DFT results

With revTPSS, we obtain for Hf3Mn2Co in P4/mmm a theoretical density of 12.82 g/cm³ and a N(EF) of 0.68 per eV per atom.
With DFT-PBEsol, we obtain for Sr2CdAs2 in Cmc21 a theoretical density of 5.20 g/cm³ and a signed distance to the hull of all other phases (positive above) of -71 meV/atom.